| Formula | Symmetry | Case | Method | Remark | Surface energy [J/m²] |
|---|---|---|---|---|---|
| Ti3Mn3SiAs2(10-10) surface | P-62m | Ti-terminated, with As beneath | r2SCAN | - | 1.63 |
| pyrite-type ZnS2(210) surface | - | terminated by half a layer of Zn, with S beneath | r2SCAN | - | 0.40 |
| OsAl(221) surface | Pm-3m | - | r2SCAN | - | 2.74 |
| NbWB2(107) surface | I41md | - | r2SCAN | - | 3.28 |
| Sr2AuCdSnBi(01-12) surface | P3m1 | - | r2SCAN+rVV10 | - | 0.80 |
| Zr3Nb2Ge3(10-10) surface | P63/mcm | - | r2SCAN | - | 2.09 |
| Ba5Ga6O14(111) surface | Cmc21 | - | r2SCAN | - | 0.75 |
| MgB2O4(100) surface | C2/c | - | r2SCAN+rVV10 | - | 0.71 |
| K6CdO4(10-10) surface | P63mc | K-terminated, with 2 K beneath | r2SCAN | - | 0.30 |
| CaCuO2(001) surface | Cmmm | terminated by half a layer of Ca, with CuO2 beneath | r2SCAN | The ionisation energy lies outside the usual range, so it may be wrong | 1.05 |
| KPd2Pb(001) surface | Pmmn | - | r2SCAN | - | 0.22 |
| InGa4P2As3 | I-4m2 | (100) surface, 6.0 Å film | r2SCAN | - | 0.80 |
| ZnInAlO4(112) surface | Cmcm | - | r2SCAN | - | 1.19 |
| TaCu(001) surface | P4/nmm | 15.1 Å film | PET-MAD-S 1.6 (machine-learned potential) | - | 3.30 |
| Sr3Mg2In | P-3m1 | (10-10) surface, ending in Sr2MgIn over Sr2Mg2 | r2SCAN | - | 0.64 |
| forsterite (Mg2SiO4) | - | (121) surface plane | r2SCAN | - | 1.53 |